Calculated properties

At the PBE+U level, MnSe2O5 (space group C2/c, #15) shows a conventional cell volume of 487.0 Å³ and a number of formula units Z of 4.

According to r2SCAN+rVV10, SrPb2Cl6 (space group P3, #143) has a conventional cell volume (9 atoms) of 228.2 Å³.

At the PET-OMAD-S (machine-learned potential) level, Na2HgSnSSe3 (space group Cm, #8) shows a conventional cell volume of 427.4 Å³ and a number of atoms in the cell of 16.

According to r²SCAN, SnS2 (space group Fd-3m) has a conventional cell volume (48 atoms) of 1138 Å³ and a volume per atom of 23.71 Å³.